Compound; Symmetry; System; Theory; Result
As3Bi4; R-3m; -; r2SCAN+rVV10; "colour CIELAB (L*) 94; colour CIELAB (a*) 0.00; colour CIELAB (b*) 0.00; colour CIELAB (C*) 0.00"
WTiO4; Pmc21; (110) surface, 3.6 Å film; HSE12s+SOC; computed smallest direct gap 1.456 eV
AmSeS; P21/c; -; r2SCAN meta-GGA; computed band gap 0.00 eV
HfSiTa; Ima2; -; MS2; formation energy -0.58 eV per atom
K4CuZn3F12; I4/mmm; -; r2SCAN+U; magnetic moment 0.05 μB per atom
Ga23Si2As12P11; P3m1; -; HSE06 hybrid DFT; formation energy -0.43 eV per atom
In3Ti; I4/mmm; -; DFT (PBEsol); lowest optical phonon at the zone centre (negative if imaginary) 82.74 cm⁻¹
AlAs4Ga2In3P2; P1; -; HSE06 hybrid DFT; "density 4.905 g/cm³; mean distance to the nearest neighbour 2.459 Å; lattice constant a 7.113 Å; lattice constant b 7.114 Å; lattice constant c 7.880 Å; mean distance from Ga to its 4 nearest neighbours 2.443 Å"